Computed values

In4NPSbAs (space group I-4); HSE06 hybrid DFT; heat of formation -0.13 eV/atom
LiScPtAl (space group F4̄3m, No. 216); r2SCAN meta-GGA; DOS at the Fermi level (SOC included) 0.69 per eV per atom; cohesive energy E_c including the spin-orbit interaction 4.52 eV/atom
HoNi₂RuB₂ (space group Cmmm, No. 65); DFT (PBEsol); density 9.88 g/cm3; electronic DOS g(E_F) 0.24 per eV per atom
Sc2O3 (space group R-3c), (10-11) surface, ending in O over Sc, from the bulk band edges; r2SCAN meta-GGA; surface ionization potential 6.66 eV
CaFe₂SnO₆ (space group R3, No. 146); r²SCAN+U; V/N 11.5 Å3/atom
Ba₂TiSe₄ (space group I4/mmm, No. 139); DFT (PBEsol); heat of formation -1.67 eV/atom
Mn₃Co₂Ge₅ (space group C2, No. 5); r2SCAN meta-GGA (remark: the magnetic order is undecided); maximum atomic magnetic moment μ_max 3.78 Bohr magnetons; magnetic polarization J 0.75 T; modulus of the electron spin polarization P(E_F) 4 %; energy gain of the FM state over the most stable alternative spin configuration -21 meV per magnetic atom
LiPN₂ (space group Pna2₁, No. 33), temperature: 300; Boltzmann equation in the hybrid HSE06; mean phonon thermal conductivity at 300 K from Boltzmann transport with the HSE06 hybrid functional 46.06 W m-1 K-1; lattice contribution to the thermal conductivity at 300 K, minimized over direction (Boltzmann equation, HSE06 hybrid functional) 41.48 W m-1 K-1; lattice thermal conductivity anisotropy ratio κ_max/κ_min at 300 K (BTE, HSE06) 1.20; HSE06-BTE average phonon linewidth normalized by frequency at 300 K 0.47 %; wave-like tunneling fraction of κ_L at 300 K from the Boltzmann transport equation with HSE06 0.81 %
Sr3YIrO6 (space group R-3c); r2SCAN meta-GGA; rigidity modulus 62.9 GPa; modulus of elasticity in tension 160 GPa; Poisson ratio 0.28; density 6.76 g/cm3; bulk modulus of elasticity 118 GPa; universal anisotropy index (5G_V/G_R + K_V/K_R − 6) 0.35
RbSn₂(AsO₄)₃ (space group R3̄c, No. 167); r2SCAN meta-GGA; average QTAIM atomic volume of Rb 26.6 Å3; average QTAIM atomic volume of Sn 9.6 Å3; average QTAIM atomic volume of As 7.7 Å3; average QTAIM atomic volume of O 16.8 Å3
SnO (001) [P4/nmm]/BiOF (001) [P4/nmm]; r²SCAN+rVV10 with HSE06 band edges; valence band offset E_v(SnO) − E_v(BiOF) 2.83 eV
MgTiRuIr (space group F4̄3m, No. 216), -2% equibiaxial strain in (111); OFR2; calculated electronic band gap 0.00 eV
Au₂CdSiS₄ (space group Pmn2₁, No. 31); DFT (PBEsol); V/N 21.4 Å3/atom
Ge₀.₃₈₁Ti₀.₆₁₉O₂ (space group P4₂/mnm, No. 136), randomly substituted solid solution; r2SCAN meta-GGA; heat of formation -2.72 eV/atom
Al (110) [Fm3̄m]/Zr₅Si₃ (101̄0) [P6₃/mcm] stack; r²SCAN+rVV10; work of interfacial separation 3.20 J m⁻²; shortest interatomic distance across the interface 2.53 Å; contact potential 0.567 eV
CaMgZnF₆ (space group P3̄1c, No. 163), hole carriers; r²SCAN+SOC (remark: The holes are so heavy that they may hop rather than move in bands, which the calculation assumes); Seebeck coefficient α for a doping density of 1e+18/cm³ at 300 K 830 μV K⁻¹; Seebeck coefficient α for a doping density of 1e+19/cm³ at 300 K 632 μV K⁻¹; Seebeck coefficient α for a doping density of 1e+20/cm³ at 300 K 434 μV K⁻¹; Seebeck coefficient α for a doping density of 1e+21/cm³ at 300 K 238 μV K⁻¹
Gd₂IrO₆ (space group P2₁2₁2₁, No. 19); r2SCAN meta-GGA; hull distance 0.0 meV atom⁻¹; cohesive energy 6.03 eV/atom; density 8.30 g/cm3; ΔE_f with SOC -2.464 eV/atom
Hf₆RuSi₂ (space group P6̄2m, No. 189); r2SCAN meta-GGA; bare plasma frequency ω_pl 3.49 eV; rms electron group velocity at E_F 2.97 ×10⁵ m/s; product of resistivity and mean free path 13.4 ×10⁻¹⁶ Ω m²; minimum plasma frequency 2.58 eV; ω_p,max 4.83 eV; ρλ product along the best axis 7.52 ×10⁻¹⁶ Ω m²
K₃PuZr₂Te₆ (space group C2/m, No. 12); HSE06 hybrid DFT; calculated electronic band gap 0.00 eV
Sc₂Fe₂In (space group C2/m, No. 12); r2SCAN meta-GGA; interband contribution to ε_2 at 3 eV 14; interband contribution to ε_2 at 5 eV 7.9
β-Al0.75Ga1.25O3/β-In0.25Ga1.75O3 on β-Ga2O3(010); a dielectric-dependent hybrid+SOC (remark: this method failed a lab check: barrier for holes); valence band offset E_v(β-Al₀.₇₅Ga₁.₂₅O₃) − E_v(β-In₀.₂₅Ga₁.₇₅O₃) 0.074 eV
SrNi₂F₈ (space group C2, No. 5); r²SCAN+U shifted to the HSE06 gap; energy at which direct absorption first reaches 1 per micrometre 2.94 eV; calculated optical absorption onset relative to E_g 0.08 eV; energy at which direct absorption first reaches 10 per micrometre 3.55 eV; α_dir(589 nm) 0.00 per μm; η_max of an ideal 0.5 μm thick solar cell (direct transitions only) 5.1 %
ZrS (space group I4₁md, No. 109); r2SCAN meta-GGA; hull distance 16 meV atom⁻¹; cohesive energy 6.17 eV/atom; density 5.72 g/cm3
Cd₂SiAs₄ (space group Pnma, No. 62); r2SCAN meta-GGA; elastic modulus c11 74.7 GPa; elastic modulus c12 22.5 GPa; elastic modulus c13 41.9 GPa; elastic modulus c22 102 GPa; elastic modulus c23 38.1 GPa; elastic modulus c33 92.6 GPa